Calculations on CaAl$_{12}$ (I4/mmm) with r²SCAN yield a unit cell volume of 457.1 Å³ and a number of formula units Z of 2.

Calculations on MgCoO$_{2}$ (Pmc2$_{1}$) with rigid-ion Morse (force field) (remark: not the ground state) yield a unit cell volume of 96.17 Å³, a number of formula units Z of 2 and a volume per atom of 12.02 Å³.

Calculations on Mg$_{3}$Sb$_{2}$ (P$\bar{3}$m1) with LDA yield a volume of the conventional unit cell of 126.7 Å³, a number of formula units Z of 1 and a volume per atom of 25.35 Å³.

Calculations on Zr$_{2}$Ta$_{2}$SiGe (Cmcm) with HSE12s yield a unit-cell volume of 439.1 Å³ and a number of formula units Z of 4.

Calculations on NaSi$_{2}$ (P$\bar{3}$m1) with r²SCAN yield a volume of the unit cell (Z = 1) of 65.67 Å³.

With SevenNet-0 (machine-learned potential), we obtain for CsErS$_{2}$ (R$\bar{3}$m) a unit-cell volume (hexagonal axes) of 348.4 Å³ and a number of formula units Z of 3.

Calculations on Pb$_{3}$S$_{2}$Se (P$\bar{3}$m1) with HSE yield a cell volume (Z = 1) of 164.6 Å³.

With GGA-PBEsol, we obtain for CoMgSb (F$\bar{4}$3m) a unit cell volume (12 atoms) of 213.6 Å³ and a volume per atom of 17.80 Å³.

Calculations on Ba3TaO4(AsO4) (R3m) with r²SCAN yield a cell volume V (hexagonal axes, 39 atoms) of 650.1 Å³.

Calculations on cubic CsSnCl$_{3}$ (Pm$\bar{3}$m) with MACE-MPA-0 (machine-learned potential) yield a volume of the unit cell of 178.1 Å³ and a number of formula units Z of 1.

Calculations on Fe3AuN (Pm-3m) with r²SCAN yield a cell volume (5 atoms) of 58.45 Å³.

Calculations on Al$_{8}$SiO$_{14}$ (Pmc2$_{1}$) with r2SCAN+rVV10 yield a cell volume V of 515.2 Å³, a number of atoms in the cell of 46 and a volume per atom of 11.20 Å³.

Calculations on AgZn$_{2}$GaSe$_{4}$ (I$\bar{4}$) with r²SCAN yield a cell volume (16 atoms) of 380.3 Å³.

With PET-OMat-S (machine-learned potential), we obtain for AuPd$_{2}$CuSn$_{2}$ (P3m1) a unit cell volume of 105.6 Å³ and a number of formula units Z of 1.

With r²SCAN, we obtain for MgV4Rh5 (P4/mmm) a cell volume V of 138.8 Å³, a number of formula units Z of 1 and a volume per atom of 13.88 Å³.

Calculations on V$_{2}$O$_{5}$ (Fdd2) with r²SCAN yield a unit cell volume (Z = 8) of 1083 Å³.

Calculations on TaAs (P63/mmc) with GGA-PBEsol yield a cell volume V (Z = 2) of 85.04 Å³.

With LDA, we obtain for MgZnO$_{2}$ (P3m1) a conventional cell volume of 46.52 Å³ and a number of formula units Z of 1.

Calculations on SiP (R$\bar{3}$m) with PBEsol+D3(BJ) yield a unit cell volume (hexagonal axes) of 224.6 Å³ and a number of atoms in the cell of 12.

With r²SCAN, we obtain for LiSbSe2 (P21/m) a unit-cell volume (Z = 2) of 197.6 Å³.

Calculations on SiWCN (P3m1) with GGA-PBEsol yield a cell volume V (4 atoms) of 43.04 Å³.

Calculations on NaZnAs (P63/mmc) with r²SCAN yield a cell volume of 130.0 Å³ and a number of atoms in the cell of 6.

Calculations on Rb$_{2}$KTlI$_{4}$ (P2/m) with MACE-MPA-0 (machine-learned potential) yield a conventional cell volume of 389.7 Å³, a number of formula units Z of 1 and a volume per atom of 48.71 Å³.

Calculations on ZrAuZnGa (Pmmm) with r²SCAN yield a unit cell volume (4 atoms) of 69.12 Å³.

With r2SCAN+rVV10, we obtain for Pb$_{2}$ZrTiO$_{6}$ (R3) a cell volume V (hexagonal axes) of 398.7 Å³, a number of atoms in the cell of 30 and a volume per atom of 13.29 Å³.

Calculations on BaTiAs$_{2}$ (Cmcm) with r2SCAN+rVV10 yield a unit cell volume of 417.0 Å³ and a number of atoms in the cell of 16.

Calculations on diamond-cubic Ge with LDA yield a unit cell volume of 174.7 Å³ and a number of atoms in the cell of 8.

With BEEF-vdW, we obtain for Ca$_{5}$Ag (P4/mmm) a cell volume V (Z = 1) of 225.2 Å³ and a volume per atom of 37.53 Å³.

With PET-OMat-S (machine-learned potential), we obtain for UV$_{2}$O$_{6}$ (P$\bar{3}$1m) a unit cell volume of 106.9 Å³ and a number of formula units Z of 1.

With r2SCAN+rVV10, we obtain for PtSb2Te5 (R-3m) a cell volume V (hexagonal axes) of 723.8 Å³ and a number of formula units Z of 3.

Calculations on hcp Li (P63/mmc) with r²SCAN yield a conventional cell volume (2 atoms) of 41.92 Å³ and a volume per atom of 20.96 Å³.

With GGA-PBE, we obtain for SrAsFeMnO$_{6}$ (R3) a volume of the conventional unit cell (hexagonal axes) of 370.0 Å³ and a number of formula units Z of 3.